Computed values

crystal	space group	functional	remark	result
Rb2PdI2Br4	I4/mmm	r²SCAN with spin–orbit coupling	The undoped crystal's own electrons and holes change the coefficient by 10 μV/K or more up to 10¹⁸ per cm³ at 300 K, up to 10¹⁹ at 600 K and up to 10²⁰ at 900 K, and the second set's often at heavier doping and lower temperature too. Those values, of which some even have their sign reversed, hang on the gap, and on giving electrons and holes the same relaxation time. r2SCAN usually makes a gap too narrow. HSE06 gives these bands a gap of 0.85 eV	thermoelectric power of the undoped crystal at room temperature with density-of-states scattering -531 uV/K; thermoelectric power of the undoped crystal at 600 K with density-of-states scattering -304 uV/K; thermoelectric power of the undoped crystal at 900 K with density-of-states scattering -229 uV/K
In2Te2Se	I41md	HSE06 with spin–orbit coupling	-	thermoelectric power of the undoped crystal at 900 K with density-of-states scattering -172 uV/K
Ti3GaC2 MAX phase	-	HSE06 with spin–orbit coupling	-	thermoelectric power of the undoped crystal at room temperature with density-of-states scattering 14 uV/K; thermoelectric power of the undoped crystal at 600 K with density-of-states scattering 19 uV/K; thermoelectric power of the undoped crystal at 900 K with density-of-states scattering 21 uV/K
hexagonal YCuPb	P6_3mc	r²SCAN with spin–orbit coupling	The undoped crystal's own electrons and holes change the coefficient by 10 μV/K or more up to 10²⁰ per cm³ at 300 K, up to 10²⁰ at 600 K and up to 10²¹ at 900 K, and the second set's often at heavier doping and lower temperature too. Those values, of which some even have their sign reversed, hang on the overlap, and on giving electrons and holes the same relaxation time. r2SCAN can close a real gap. HSE06 gives these bands no gap	thermoelectric power of the undoped crystal at room temperature with density-of-states scattering 7 uV/K; thermoelectric power of the undoped crystal at 600 K with density-of-states scattering 21 uV/K; thermoelectric power of the undoped crystal at 900 K with density-of-states scattering 25 uV/K
2H-CaGe2	-	HSE06 with spin–orbit coupling	-	thermoelectric power of the undoped crystal at room temperature with density-of-states scattering 22 uV/K; thermoelectric power of the undoped crystal at 600 K with density-of-states scattering 57 uV/K; thermoelectric power of the undoped crystal at 900 K with density-of-states scattering 64 uV/K
trigonal YCu2InO4	P-3m1	r²SCAN with spin–orbit coupling	The undoped crystal's own electrons and holes change the coefficient by 10 μV/K or more up to 10¹⁸ per cm³ at 600 K and up to 10¹⁹ at 900 K, and the second set's often at heavier doping and lower temperature too. Those values, of which some even have their sign reversed, hang on the gap, and on giving electrons and holes the same relaxation time. r2SCAN usually makes a gap too narrow. HSE06 gives these bands a gap of 1.89 eV	thermoelectric power of the undoped crystal at 600 K with density-of-states scattering -722 uV/K; thermoelectric power of the undoped crystal at 900 K with density-of-states scattering -486 uV/K
orthorhombic SrZnHf2N4	Cmcm	r²SCAN with spin–orbit coupling	The undoped crystal's own electrons and holes change the coefficient by 10 μV/K or more up to 10¹⁸ per cm³ at 900 K, and the second set's often at heavier doping and lower temperature too. Those values hang on the gap, and on giving electrons and holes the same relaxation time. r2SCAN usually makes a gap too narrow. HSE06 gives these bands a gap of 1.57 eV	thermoelectric power of the undoped crystal at 600 K with density-of-states scattering -642 uV/K; thermoelectric power of the undoped crystal at 900 K with density-of-states scattering -526 uV/K
orthorhombic Ca3Te2Se	Immm	r²SCAN with spin–orbit coupling	-	thermoelectric power of the undoped crystal at 900 K with density-of-states scattering 183 uV/K